First-principles data

We ran PBE+U+SOC on BrClCuLi (space group P3m1, #156) and found that its unit cell volume (4 atoms) is 90.60 Å³.
When BLa₃O₆ (space group P-3, #147) is calculated with DFT-r2SCAN, the unit cell volume (20 atoms) is 319.0 Å³.
When rutile-type IrO₂ is calculated with SCAN, the unit cell volume is 63.30 Å³ and the number of atoms in the cell is 6.
When MnCoF4 (space group Cmm2) is calculated with MACE-MPA-0 (machine-learned potential), the unit cell volume is 159.8 Å³ and the number of formula units Z is 2.
We ran DFT-r2SCAN on MoN₄W₂Zr (space group P3m1, #156) and found that its unit cell volume is 84.51 Å³, its number of atoms in the cell is 8 and its volume per atom is 10.56 Å³.
When Cl₃Er (space group C2/m, #12) is calculated with vdW-DF3-opt2, the unit cell volume is 460.0 Å³ and the number of atoms in the cell is 16.
We ran r²SCANh on Ag2MnTe2 (space group Cc) and found that its unit cell volume is 550.2 Å³ and its number of formula units Z is 4.
When InScTe₂ (space group P-3m1, #164) is calculated with r²SCAN+rVV10, the unit cell volume is 122.9 Å³ and the number of atoms in the cell is 4.
When AgGaTeSe (space group Cc) is calculated with DFT-r2SCAN, the unit cell volume (Z = 4) is 443.0 Å³ and the volume per atom is 27.69 Å³.
When HfPtSe2Te2 (space group P2/m) is calculated with rev-vdW-DF2, the unit cell volume (6 atoms) is 151.0 Å³ and the volume per atom is 25.16 Å³.
We ran DFT-HSE06 on MgO₆Pa₂ (space group Immm, #71) and found that its unit cell volume is 219.1 Å³, its number of atoms in the cell is 18 and its volume per atom is 12.17 Å³.
When Rb2HgF6 (space group Fm-3m) is calculated with PET-OMat-S (machine-learned potential), the unit cell volume is 715.2 Å³ and the number of atoms in the cell is 36.